At the r2SCAN level, Sc2Au4ZnSn (R-3m) shows a NN Au–Zn separation of 2.70 Å, a NN Sc–Au separation of 2.77 Å and a NN Au–Sn separation of 2.95 Å.
At the r²SCAN+rVV10 level, Ba2ZnSbAs (P21/m) shows a dE_g/dP of -69.4 meV/GPa, a calculated dE_g/d ln V of 2.11 eV, a calculated direct band gap deformation potential ∂Eg,dir/∂ln V of 2.11 eV and a modulus of hydrostatic compression of 30.5 GPa.
According to r²SCAN with HSE06 band edges, Zn vacancy in MgZnO2 (Pmc21) (remark: further charges may be stable) has a charge-state transition level (-1/-2) referenced to the VBM of 2.33 eV and a charge-state transition level (-1/-2) under the CBM of 1.53 eV.
According to r²SCAN with HSE06 band edges, a gallium-site vacancy (VGa) in ordered In₁.₅Ga₀.₅O₃ (R3̄) (3a position (0, 0, 0), optimal growth conditions for forming this defect) has a defect formation energy at the valence band maximum (q = +2) of 4.16 eV, a defect formation energy at the valence band maximum (q = +1) of 4.87 eV, a defect formation energy at the valence band maximum (q = 0) of 6.35 eV, a defect formation energy at the valence band maximum (q = -2) of 9.70 eV and a defect formation energy at the valence band maximum (q = -3) of 11.85 eV.
According to r2SCAN, BaLa2MnN4 (Cmcm) has a G of 46.3 GPa, an elastic modulus (E) of 120 GPa, a Poisson's ratio ν of 0.30, a calculated density of 6.16 g/cm^3, a modulus of hydrostatic compression of 99.3 GPa and an elastic anisotropy (universal index) of 0.41.
At the r2SCAN level, the Fe-Rh-Ir compound Fe₃RhIr₃ (P6₃/m) shows an EFG tensor eigenvalue Vzz for Fe of -1.65 ×10²¹ V/m², a Fe-site field-gradient asymmetry parameter of 0.48 and a Rh-site field-gradient asymmetry parameter of 0.00.
According to r²SCAN+rVV10, CsTcH₂Br₈ (P1̄) has a NN H–Br separation of 1.49 Å, a NN Tc–Br separation of 2.49 Å and a NN Cs–Br separation of 3.61 Å.
According to r²SCAN+U, the (001) surface of CaFe2O4 (Pnma) (ending in O over O and Ca) has a surface energy γ of 1.35 J/m².
According to r²SCAN with HSE06 band edges, a copper-on-arsenic antisite (CuAs) in enargite Cu₃AsS₄ (optimal growth conditions for forming the defect) (remark: further charges may be stable) has a defect formation energy at the valence band maximum (q = -2) of 1.89 eV.
At the PBE0 level, a complex of a silicon-on-nitrogen antisite and substitutional titanium on the silicon site (SiN–TiSi) in β-Si₃N₄ shows a metastable charge-state transition level (0/-1) referenced to the VBM of 4.41 eV and a metastable charge-state transition level (-1/-2) referenced to the VBM of 4.40 eV.
At the r²SCAN+D4 level, a two-dimensional crystal of Th₂S₂SeH₂ shows an ionization energy of 7.50 eV.
At the LAK level, anatase TiO₂ shows a unit cell dimension a of 3.793 Å and a cell parameter along the c axis of 9.701 Å. In experiments on it, a = 3.789, c = 9.537 Å (anatase).